compound; space group; method; remark; result
Au₆VZn; No. 123; r2SCAN; -; unit cell volume (Z = 1) 135.5 Å³
InSiSr₂; No. 38; r²SCAN-L; -; "unit cell volume 255.0 Å³; number of atoms in the cell 8; volume per atom 31.88 Å³"
Cs₂Se₄SnZn; No. 121; PET-OMat-S (machine-learned potential); -; "unit-cell volume 545.8 Å³; number of atoms in the cell 16; volume per atom 34.11 Å³"
As₂CdLaLi; No. 156; PET-OMAD-S (machine-learned potential); -; "unit cell volume 116.3 Å³; number of formula units Z 1; volume per atom 23.25 Å³"
LaYCl6; P-6; r2SCAN; -; "volume of the unit cell (8 atoms) 202.8 Å³; volume per atom 25.35 Å³"
Ge₄Pb₂SiSn; No. 38; PBE; -; "volume of the conventional unit cell 470.6 Å³; number of formula units Z 2"
N₃NbTa₂; No. 174; MACE-MPA-0 (machine-learned potential); -; conventional cell volume (Z = 1) 68.12 Å³
Li₃SbTe₄; No. 121; r²SCAN+rVV10; -; cell volume (16 atoms) 506.4 Å³
AgInTe2; I-42d; MACE-MPA-0 (machine-learned potential); -; "unit cell volume 561.4 Å³; number of formula units Z 4"
F₁₂GaMn₂Na₅; No. 2; r²SCAN+U; -; unit cell volume (Z = 1) 248.4 Å³
PbSSe; No. 46; LDA; -; cell volume V (12 atoms) 286.7 Å³
CaF₅W; No. 15; r²SCAN+U; -; "unit cell volume (28 atoms) 446.9 Å³; volume per atom 15.96 Å³"
YGa4AlAs6; P3m1; LDA; -; "volume of the unit cell 283.9 Å³; number of formula units Z 1"
NO₂SrTa; No. 74; r2SCAN; -; volume of the conventional unit cell (Z = 4) 262.0 Å³
Cu3Au-type Au₃Li; -; LDA; -; "cell volume (Z = 1) 61.28 Å³; volume per atom 15.32 Å³"
Mg6SbAs3; Cm; PBE; -; "unit cell volume (20 atoms) 459.4 Å³; volume per atom 22.97 Å³"
WC-type NbN; P-6m2; PET-OMat-S (machine-learned potential); -; unit-cell volume (Z = 1) 22.22 Å³
As₂CuO₄; No. 135; BLYP; it relaxed far from the starting structure; "cell volume V 565.6 Å³; number of atoms in the cell 28"
C₂NbSi; No. 160; PBE; -; "cell volume V (hexagonal axes) 148.7 Å³; number of formula units Z 3; volume per atom 12.39 Å³"
Al₂In₃P₄Sb; No. 160; PET-MAD-S 1.6 (machine-learned potential); -; "cell volume (hexagonal axes) 761.0 Å³; number of formula units Z 3"
Cl₃Cr₃Ge₂O₇; No. 160; r²SCAN+U+rVV10; -; "unit cell volume (hexagonal axes) 676.4 Å³; number of atoms in the cell 45"
GaO₄TlZn; No. 160; MACE-MPA-0+D3(BJ) (machine-learned potential); -; "volume of the unit cell (hexagonal axes) 264.1 Å³; number of atoms in the cell 21; volume per atom 12.57 Å³"
Ca4NiPt3Ga2; Cm; PET-OMat-S (machine-learned potential); -; "volume of the conventional unit cell 423.2 Å³; number of atoms in the cell 20"
AsB₂P; No. 115; GFN1-xTB (tight binding); -; unit cell volume (4 atoms) 50.13 Å³
Cl₂CsKO₈; No. 75; HSE06; -; "unit cell volume 220.4 Å³; number of formula units Z 1"
RhRu₃; No. 194; HSE06; -; conventional cell volume (Z = 2) 105.9 Å³
CdCu₂Sc₄Zn; No. 166; PET-OMat-S (machine-learned potential); -; "unit cell volume (hexagonal axes) 453.6 Å³; number of atoms in the cell 24"
Al₄La₃LuO₁₂; No. 229; PBEsol; -; "volume of the conventional unit cell 419.4 Å³; number of atoms in the cell 40"
AlAuCaGe; No. 160; PET-MAD-S 1.6 (machine-learned potential); -; "conventional cell volume (hexagonal axes, 12 atoms) 260.1 Å³; volume per atom 21.67 Å³"
CNZr₂; No. 123; r2SCAN; -; cell volume (4 atoms) 50.20 Å³
Ti₃Zr; No. 65; PET-OMat-S (machine-learned potential); -; "volume of the unit cell 150.5 Å³; number of formula units Z 2"
Al₂MnV; No. 216; MACE-MPA-0 (machine-learned potential); -; "unit cell volume 203.4 Å³; number of atoms in the cell 16"